CsRbFe₂Br₈ (space group P-1, no. 2) by r2SCAN+U+rVV10 => effective hole mass along a direction 11 degrees from the crystallographic b axis 2.5 m_0, valence-band hole effective mass at an angle of 8° to the reciprocal axis a* 6.7 m_0, mh at 10° to [001] 7.8 m_0
Fe₃O₄ (ferroferric oxide) (space group Imma, no. 74) by r2SCAN+U => hole effective mass along c 1.5 m_0, hole mass along the b-axis 4.3 m_0, hole eff. mass (a direction) 7.6 m_0